| formula | symmetry | theory | result |
|---|---|---|---|
| Y$_6$AsTe$_3$Se$_2$ | C2/m, #12 | r2SCAN+rVV10 | C$_{11}$ 124 GPa; C$_{12}$ 41.4 GPa; C$_{13}$ 54.8 GPa; C$_{22}$ 125 GPa; C$_{23}$ 55.8 GPa; C$_{33}$ 114 GPa |
| Ti$_3$TeS$_8$ | R$\bar{3}$m, #166 | r2SCAN+rVV10 | C$_{11}$ 145 GPa; C$_{12}$ 28.9 GPa; C$_{13}$ 9.8 GPa; C$_{33}$ 34.2 GPa; C$_{44}$ 5.5 GPa; C$_{14}$ 1.3 GPa |
| SrRhIr$_2$Ga$_4$ | R$\bar{3}$m, #166 | r²SCAN | C$_{11}$ 237 GPa; C$_{12}$ 99.4 GPa; C$_{13}$ 53.8 GPa; C$_{33}$ 131 GPa; C$_{44}$ 51.3 GPa; C$_{14}$ -24.0 GPa |
| Zr$_2$TaSi$_2$ | P4/mbm, #127 | r²SCAN | C$_{11}$ 338 GPa; C$_{12}$ 85.2 GPa; C$_{13}$ 102 GPa; C$_{33}$ 243 GPa; C$_{44}$ 134 GPa; C$_{66}$ 113 GPa |
| BaAg$_4$In$_6$ | P$\bar{6}$m2, #187 | r²SCAN | C$_{11}$ 82.1 GPa; C$_{12}$ 48.7 GPa; C$_{13}$ 43.2 GPa; C$_{33}$ 79.5 GPa; C$_{44}$ 23.6 GPa |
| KB$_{21}$H$_{18}$ | C2, #5 | r²SCAN | C$_{46}$ 1.5 GPa |
| ZnCoF4 | C2/c | r2SCAN+U | C$_{11}$ 150 GPa; C$_{12}$ -3.5 GPa; C$_{13}$ 58.8 GPa; C$_{22}$ 88.3 GPa; C$_{23}$ 19.1 GPa; C$_{33}$ 162 GPa |
| CuNi9O10 | P-1 | r2SCAN+U | C$_{24}$ -0.8 GPa; C$_{25}$ -5.6 GPa; C$_{26}$ 0.5 GPa; C$_{34}$ -1.6 GPa; C$_{35}$ -2.1 GPa; C$_{36}$ 2.7 GPa |